Crystal & Space group & Functional & Result \\
\hline
AgBPt$_3$ & R$\bar{3}$m, #166 & r2SCAN & Pt 5d contribution to N(E$_F$) in states per eV per Pt atom 0.43; Ag 4d contribution to N(E$_F$) in states per eV per Ag atom 0.11; B 2p contribution to N(E$_F$) in states per eV per B atom 0.16 \\
Sc$_3$Sn$_5$ & Fddd, #70 & r2SCAN & Sc 3d contribution to N(E$_F$) in states per eV per Sc atom 0.70; Sn 5s contribution to N(E$_F$) in states per eV per Sn atom 0.053; Sn 5p contribution to N(E$_F$) in states per eV per Sn atom 0.22 \\
GaIn$_2$PdPt$_2$Zr$_3$ & Amm2, #38 & r2SCAN & Ga 4p contribution to N(E$_F$) in states per eV per Ga atom 0.11 \\
Cu$_2$GaPt$_3$ & Cmmm, #65 & r2SCAN & Pt 5d contribution to N(E$_F$) in states per eV per Pt atom 0.28; Cu 3d contribution to N(E$_F$) in states per eV per Cu atom 0.18; Ga 4s contribution to N(E$_F$) in states per eV per Ga atom 0.047; Ga 4p contribution to N(E$_F$) in states per eV per Ga atom 0.21 \\
Ag$_2$CoLa$_3$ & Cmmm, #65 & r2SCAN & La 5d contribution to N(E$_F$) in states per eV per La atom 0.94; La 4f contribution to N(E$_F$) in states per eV per La atom 0.094; Co 3d contribution to N(E$_F$) in states per eV per Co atom 0.35; Ag 4d contribution to N(E$_F$) in states per eV per Ag atom 0.034 \\
AsAu$_2$Ba$_2$P & P$\bar{6}$m2, #187 & r²SCAN+rVV10 & Ba 5d contribution to N(E$_F$) in states per eV per Ba atom 0.095; Au 5d contribution to N(E$_F$) in states per eV per Au atom 0.013; As 4s contribution to N(E$_F$) in states per eV per As atom 0.001; As 4p contribution to N(E$_F$) in states per eV per As atom 0.060; P 3p contribution to N(E$_F$) in states per eV per P atom 0.026 \\
Al$_3$AuNiPdZr$_3$ & P$\bar{6}$, #174 & r2SCAN & Zr 4d contribution to N(E$_F$) in states per eV per Zr atom 0.94; Ni 3d contribution to N(E$_F$) in states per eV per Ni atom 0.25; Pd 4d contribution to N(E$_F$) in states per eV per Pd atom 0.21; Au 5d contribution to N(E$_F$) in states per eV per Au atom 0.11; Al 3p contribution to N(E$_F$) in states per eV per Al atom 0.25 \\
Ge$_6$Tm$_4$Zn$_5$ & Cmc2$_1$, #36 & r2SCAN & Tm 5d contribution to N(E$_F$) in states per eV per Tm atom 0.10; Zn 3d contribution to N(E$_F$) in states per eV per Zn atom 0.004; Ge 4s contribution to N(E$_F$) in states per eV per Ge atom 0.007; Ge 4p contribution to N(E$_F$) in states per eV per Ge atom 0.080 \\